PbTh(PO₄)₂ (#2) / r²SCAN / conventional cell volume (24 atoms) 307.0 Å³
GaSe2 (P21) / r2SCAN+D4 / cell volume V (Z = 4) 325.8 Å³